Computed values

With PET-OMat-S+D3(BJ) (machine-learned potential), we obtain for ordered Mg₀.₄Hg₀.₂Zn₀.₄Se in I4̄m2, no. 119 a volume of 25.2 Å³/atom.

With r2SCAN meta-GGA, we obtain for BaPdAl₂O₅ in C2, no. 5 a volume of 14.6 Å³/atom.